Simulation summary

## MnB₂ (R-3m, rhombohedral)
PBEsol+DMFT results
Sommerfeld coefficient γ: 5.772 mJ/(mol K²)
experimental value: MnB2 (P6/mmm): Sommerfeld coefficient 2.799 mJ/(mol K²)